{"formula": "SiB6", "sg": "Pm-3m", "xc": "BEEF-vdW", "energy of formation [eV/atom]": 0.5, "expt.": "SiB6 (phase not stated): formation enthalpy -117 kJ/mol, or -0.173 eV/atom"}